orthorhombic Co3Ga2Ge (Cmmm, no. 65), (1 5 1) face; r2SCAN; work function 4.5 eV
monoclinic Ru2O5 (C2/c, no. 15), (1 0 0) face; r2SCAN; work function 6.7 eV